DFT results

As2Te2Se (R-3m, rhombohedral) by r2SCAN with spin–orbit coupling (remark: The undoped crystal's own electrons and holes change the coefficient by 10 μV/K or more up to 10¹⁸ per cm³ at 600 K and up to 10¹⁹ at 900 K, and the second set's often at heavier doping and lower temperature too. Those values, of which some even have their sign reversed, hang on the gap, and on giving electrons and holes the same relaxation time. r2SCAN usually makes a gap too narrow. HSE06 gives these bands a gap of 0.61 eV) => Seebeck coefficient at zero doping and 300 K with 1/τ(E) ∝ DOS(E) -689 μV/K, Seebeck coefficient at zero doping and 600 K with 1/τ(E) ∝ DOS(E) -331 μV/K, Seebeck coefficient at zero doping and 900 K with 1/τ(E) ∝ DOS(E) -216 μV/K
V3ZnN (vanadium zinc nitride) (Cmcm, orthorhombic), double counting: fixed, bands: pbesol, kelvin: 600 by PBEsol+DMFT at 600 K with a fixed double counting, paramagnetic => DMFT gap in the paramagnetic phase 0.0 eV, mass enhancement m*/m from DFT+DMFT 1.30, linear specific-heat coefficient γ (DMFT, per f.u.) 10.6 mJ/(mol K²), DMFT long-time local moment along one axis in the paramagnetic state, maximum over sites 0.23 μB, maximum root-mean-square z component of the instantaneous local moment in DMFT 1.92 μB
glassy (SiO2)0.667(Al2O3)0.167(P2O5)0.167 by DFT (r2SCAN) (remark: a learned potential made the glass) => static dielectric constant 4.51
orthorhombic MgB12C2, carbon-site phosphorus, at the chemical potential limit most favorable to the defect by r2SCAN with HSE06 band edges => defect formation energy at the valence band maximum (q = +1) -0.65 eV, defect formation energy at the valence band maximum (q = 0) 2.25 eV